First-principles data

1. Cu₂HfSe₃ (C2/m): r2SCAN meta-GGA mean electron mass 0.75 electron masses
2. NiAs-type barium oxide (P6₃/mmc): r2SCAN meta-GGA mean electron mass 0.58 electron masses [measured: BaO (phase not stated): electron mass = 0.59 m_e (600 K, Hall mobility)]
3. Mg2Nb2O7 (C2/m): r2SCAN meta-GGA mean electron mass 2.01 electron masses
4. GeMgO₆Y₂ (R3̄): r2SCAN meta-GGA mean electron mass 1.80 electron masses
5. BeKP (C2/m): r2SCAN meta-GGA mean electron mass 0.98 electron masses
6. SrPdV2O8 (P-3m1): r2SCAN meta-GGA mean electron mass 10.00 electron masses
7. MoO₈P₂Pb (C2/c): r²SCAN+U mean electron mass 11.00 electron masses
8. B8O (Pm): r2SCAN meta-GGA mean electron mass 0.78 electron masses